First-principles data

1. CaMgCu (space group Pbcm, #57), neutral Ar_i defect, simulation box of 24 atoms: r2SCAN maximum host-atom displacement 0.663 Å
2. Ba2TiNbO6 (space group P4/mmm, #123), neutral Ti_i defect, simulation box of 30 atoms: r2SCAN maximum host-atom displacement 0.464 Å
3. CuN3C3H4Cl (space group P-1), neutral Cu-on-C antisite (site 1 of 3), 24-atom cell: rVV10 maximum host-atom displacement 1.429 Å
4. Ba2Sr6Au (space group Fm-3m), neutral Ba interstitial, 36-atom cell: r2SCAN maximum host-atom displacement 1.667 Å
5. V6IrAl (space group Pm-3), neutral H interstitial, 32-atom cell: r2SCAN maximum host-atom displacement 0.077 Å
6. InAlP2 (space group P-4m2, #115), neutral Ar_i defect, simulation box of 32 atoms: r2SCAN maximum host-atom displacement 0.183 Å